HSE06 + spin-orbit coupling run on ε-InSe in P-6m2 finished: undoped Seebeck coefficient at 600 K in the density-of-states scattering model = -917 μV K⁻¹, undoped Seebeck coefficient at 900 K in the density-of-states scattering model = -624 μV K⁻¹
DFT-PBEsol run on TiTlCsF6 in P312 finished: Hill shear modulus = 5.20 GPa, polycrystalline Young's modulus (Hill) = 14.11 GPa, elastic modulus C11 = 35.10 GPa, elastic modulus C12 = 27.59 GPa, elastic modulus C13 = 9.84 GPa
r2SCAN+rVV10 with HSE06 band edges run on La2Hf2O7(110) [Fd-3m] covered by Co2MnSn(110) [Fm-3m] (remark: this method failed a lab check: a barrier's change between two metals on one substrate) finished: barrier height Φ_Bn = 2.35 eV, barrier height Φ_Bp = 3.56 eV
DFT-r2SCAN run on Au4AgCa5 in P4/mmm finished: Drude plasma frequency = 6.27 eV, rms band velocity at the Fermi level = 7.25 ×10⁵ m/s, electrical resistivity times electron MFP = 10.1 ×10⁻¹⁶ Ω m², minimum plasma energy ħω_p = 6.20 eV, ħω_p (max) = 6.40 eV, resistivity × MFP along the best axis = 10.1 ×10⁻¹⁶ Ω m²
r2SCAN+rVV10 shifted to the HSE06 gap run on ScTm2Rb3Te6 in C2/m (remark: 4f levels left out) finished: theoretical blueshift of the absorption onset from the bandgap = 0.78 eV, E_onset (direct absorption, α = 10/μm) = 2.77 eV, optical absorption coefficient for vertical transitions at a wavelength of 589 nm = 0.00 per μm, ideal solar cell efficiency η (thickness L = 0.5 μm, direct absorption) = 7.2 %
DFT-r2SCAN run on Y2Au4GaAl3 in P-4m2 finished: colour parameter L* = 75, a* = 5, CIELAB yellow-blue coordinate b* = 2, CIELAB chroma C* = 5
r2SCAN+rVV10 shifted to the HSE06 gap run on K3InAs2 in Ibam finished: zero-frequency electronic refractive index = 2.61, electronic contribution to the dielectric constant = 6.83, refractive index at a wavelength of 589 nm = 3.13, long-wavelength birefringence = 0.125, birefringence at 589 nm = 0.161, E_onset (direct absorption, α = 1/μm) = 1.44 eV
DFT-r2SCAN run on Al11MnLa in C2/m finished: absolute value of the nuclear quadrupole coupling constant of manganese = 5.59 MHz, highest NQR transition frequency for Mn = 1.67 MHz
DFT-r2SCAN run on SrEu2Ti2O7 in I4/mmm finished: electron mass m* in the basal (ab) plane = 1.6 mₑ, effective mass of electrons along the crystallographic c axis = 5.9 mₑ
DFT-HSE06 run on zinc-blende GaAs in F-43m, complex formed by O replacing As and Si replacing As finished: complex binding energy (p-type limit, E_F = E_v, positive means attraction) = 0.40 eV, complex binding energy (E_F = E_v + E_g/2, positive means attraction) = 0.40 eV, complex binding energy (neutral pair from neutral constituents, positive means attraction) = 1.44 eV
r2SCAN+rVV10 with HSE06 band edges run on 2H-WS2 in P63/mmc, Cl replacing S, growth conditions giving the lowest defect formation energy finished: ΔH_f (E_F = E_VBM + E_g/2) = 1.26 eV
r2SCAN + spin-orbit coupling run on TiZrO4 in I41/a finished: spin-orbit-induced spin splitting in the valence band = 0.00 meV, VB spin-splitting coefficient α = 0.00 eV Å, conduction-band spin splitting = 0.00 meV, linear spin-splitting coefficient of the conduction band = 0.00 eV Å
r2SCAN+rVV10 run on ScSe(100) [Fm-3m]/LaS(100) [Fm-3m] interface finished: W_sep = 0.73 J/m^2, closest atomic contact across the interface = 3.02 Å, ΔΦ (ScSe relative to LaS) = 0.98 eV
DFT-r2SCAN run on InAu6Ag in Amm2 (remark: metallic, and in good metals electrons carry most of the heat) finished: bulk-to-shear modulus ratio = 7.55, longitudinal wave velocity = 3.11 km s⁻¹, v_t = 1.04 km s⁻¹, mean acoustic wave velocity = 1.19 km s⁻¹, T_Debye = 135 K, amorphous limit of the lattice thermal conductivity = 0.42 W m-1 K-1
r2SCAN+rVV10 shifted to the HSE06 gap run on TcRb2CsCl8 in P2/m finished: zero-frequency electronic refractive index = 2.20, electronic contribution to the dielectric constant = 4.85, long-wavelength birefringence = 1.021, birefringence at 589 nm = 0.482, E_onset (direct absorption, α = 1/μm) = 1.81 eV, theoretical blueshift of the absorption onset from the bandgap = 0.00 eV
DFT-r2SCAN run on AlLaCa2 in P4mm finished: bulk resistivity times mean free path along the axis where the product is largest = 58.7 ×10⁻¹⁶ Ω m²
DFT-r2SCAN run on MnAg2GeS4 in I-4, at a temperature of 300 K finished: single-grain lattice thermal conductivity κ_l (a axis, 100 nm grain) = 0.61 W m-1 K-1, κ_L ∥ b (within one 100 nm grain) = 0.61 W m-1 K-1, single-grain lattice thermal conductivity κ_l (c axis, 100 nm grain) = 0.52 W m-1 K-1
DFT-r2SCAN run on SnAl2Zn2 in I4/mmm finished: volume-normalised absorption cross-section of a small spherical particle in water over 400–700 nm = 5.0 μm²/μm³, volume-normalised absorption cross-section of a small spherical particle in water over 700–1350 nm = 1.9 μm²/μm³
DFT-r2SCAN run on ZrGeSiO6 in P312 finished: calculated density = 5.35 g cm⁻³, signed distance to the hull of all other phases (positive above) = 96 meV/atom, crystal binding energy relative to isolated atoms = 6.27 eV per atom
DFT-r2SCAN run on SnPd6Zr in P4/mmm finished: K_0 = 174 GPa
DFT-r2SCAN run on Sn7Co2Y3 in Cmmm finished: formation enthalpy = -0.41 eV per atom
DFT-r2SCAN run on InBa3 in P63/mmc finished: PDOS(E_F) of barium 5d orbitals per eV per atom of Ba = 0.40, PDOS(E_F) of indium 5s orbitals per eV per atom of In = 0.006, PDOS(E_F) of indium 5p orbitals per eV per atom of In = 0.35
DFT-HSE06 run on ZnMgO2 in Pmc21, Zn 2p3/2 XPS peak finished: binding energy E_B (E_VBM = 0) = 1016.12 eV
DFT-r2SCAN run on PtMgSr in P-62m finished: DOS at E_F with SOC = 0.33 per eV per atom